Calculated properties

DFT-r2SCAN gives Au3BiO6 (C2/m) a CV,m at 50 K of 54 J/(mol K), a CV,m at 100 K of 104 J/(mol K), a CV,m at 200 K of 164 J/(mol K), a CV,m at 298 K of 197 J/(mol K), a CV,m at 600 K of 233 J/(mol K) and a CV,m at 1000 K of 243 J/(mol K).
DFT-r2SCAN predicts that Ru6Zr5Y (Cmmm) has a convex hull distance ΔE_hull of 11 meV per atom, an energy of cohesion of 6.52 eV per atom, an electronic density of states at the Fermi level N(EF) of 0.24 per eV per atom, a band-structure Sommerfeld coefficient γ_band of 7.0 mJ/(mol K²) and a volumetric mass density of 9.02 g/cc.
DFT-r2SCAN predicts that Zn2Ni9Mn (P4/mmm) has a convex hull distance ΔE_hull of 18 meV per atom, an energy of cohesion of 4.14 eV per atom, an electronic density of states at the Fermi level N(EF) of 0.69 per eV per atom, a band-structure Sommerfeld coefficient γ_band of 19.4 mJ/(mol K²) and a volumetric mass density of 8.95 g/cc.
DFT-r2SCAN gives GaCu3Y2Ge4 (P-4m2) a convex hull distance ΔE_hull of 71 meV per atom, an energy of cohesion of 4.29 eV per atom, an electronic density of states at the Fermi level N(EF) of 0.14 per eV per atom, a band-structure Sommerfeld coefficient γ_band of 3.4 mJ/(mol K²) and a volumetric mass density of 6.98 g/cc.
r²SCAN+rVV10 gives AlRhCa2 (R3m) a convex hull distance ΔE_hull of 119 meV per atom, an energy of cohesion of 3.96 eV per atom, an electronic density of states at the Fermi level N(EF) of 0.61 per eV per atom, a band-structure Sommerfeld coefficient γ_band of 5.72 mJ/(mol K²) and a volumetric mass density of 3.07 g/cc.
PBEsol+DMFT gives Co4Ni3 (Cm) a Sommerfeld coefficient of 122.43 mJ/(mol K²).
DFT-r2SCAN predicts that Zr3ScP4 (P2/c) has a convex hull distance ΔE_hull of 22 meV per atom, an energy of cohesion of 5.91 eV per atom, an electronic density of states at the Fermi level N(EF) of 0.39 per eV per atom, a band-structure Sommerfeld coefficient γ_band of 7.44 mJ/(mol K²) and a volumetric mass density of 4.96 g/cc.
self-consistent phonons (a learned potential corrected by r²SCAN+U, on DFT's structure as the potential relaxed it when warm) predicts that FeMn2O3 (C2/m) has a lowest T at which the phase is dynamically stable (SCPH, MLFF corrected to r2SCAN+U) of 0.0 K, an anharmonicity metric σ calculated by SCPH at 300 K with a potential corrected against r2SCAN+U (zero-point motion omitted) of 0.28, a lowest static phonon frequency among cell-doubling modes, from SCPH at 300 K using an r2SCAN+U-corrected interatomic potential of 57 cm-1, a static ω(Γ) of the lowest optical branch (SCPH, 300 K, r2SCAN+U-corrected MLIP) of 112 cm-1, a minimum static SCPH frequency in the superlattice at 300 K with an r2SCAN+U-corrected potential of 57 cm-1 and a SCPH lattice vibrational entropy at T = 300 K (r2SCAN+U-corrected ML potential) of 135.6 J/(mol K).